Sc2AsS (R-3m), wavelength: 633, thickness: 10 by r²SCAN => lowest of the three principal plasma energies 4.85 eV, middle principal plasma frequency normalised by the highest 0.95, reflectivity R(λ = 633 nm) 25 %, plasmonic FOM (−Re ε/Im ε) at 633 nm 0.00, perceptual lightness L* 60, a* value -3
Sc₂OS (P6₃/mmc, no. 194) by r2SCAN+rVV10 => lowest of the three principal plasma energies 1.37 eV, middle principal plasma frequency normalised by the highest 1, solar absorptance of a flat surface 38 %, T_vis (daylight, 10 nm thick film) 38 %, plasmonic FOM (−Re ε/Im ε) at 633 nm 0.78, reflectivity R(λ = 633 nm) 66 %
MgSc₃CO₃ (Pm-3m, no. 221) by r²SCAN => lowest of the three principal plasma energies 4.13 eV, middle principal plasma frequency normalised by the highest 1, solar absorptance of a flat surface 57 %, T_vis (daylight, 200 nm thick film) 9 %, plasmonic FOM (−Re ε/Im ε) at 555 nm 0.00, reflectivity R(λ = 555 nm) 10 %
MgReC₂ (P6₃/mmc, no. 194), wavelength: 633, thickness: 10 by r²SCAN => lowest of the three principal plasma energies 3.58 eV, middle principal plasma frequency normalised by the highest 1, spectral width of the transparent region above the lowest plasmon frequency 0.00 eV, reflectivity R(λ = 633 nm) 28 %, plasmonic FOM (−Re ε/Im ε) at 633 nm 0.00, perceptual lightness L* 61